DFT results

Calculations on beta-LiSn with PBEsol+SOC yield a superconducting energy gap of 0.034 meV, a London penetration depth λL of 50 nm, a coherence length of 3700 nm, a γ (with electron-phonon mass enhancement) of 1.5 mJ/(K² mol of formula units), a density of states at the Fermi level for both spins of 0.23 per eV per atom and a plasma frequency of 4.7 eV. With r2SCAN, we obtain for CaIrGe3 [I4mm] a superconducting energy gap of 0.13 meV, a London penetration depth λL of 57 nm, a coherence length of 680 nm, a γ (with electron-phonon mass enhancement) of 5.5 mJ/(K² mol of formula units), a density of states at the Fermi level for both spins of 0.31 per eV per atom and a plasma frequency of 4.2 eV. Calculations on Sr3In11 [Immm] with r2SCAN yield a superconducting energy gap of 0.15 meV, a relative variation of the superconducting energy gap Δ of 31 %, a London penetration depth λL of 57 nm, a coherence length of 660 nm, a γ (with electron-phonon mass enhancement) of 19 mJ/(K² mol of formula units) and a density of states at the Fermi level for both spins of 0.36 per eV per atom. Calculations on Ba4PdZn3 [Pmm2] with r2SCAN yield a superconducting energy gap of 0.26 meV, a relative variation of the superconducting energy gap Δ of 40 %, a London penetration depth λL of 100 nm, a coherence length of 150 nm, a γ (with electron-phonon mass enhancement) of 29 mJ/(K² mol of formula units) and a density of states at the Fermi level for both spins of 0.88 per eV per atom.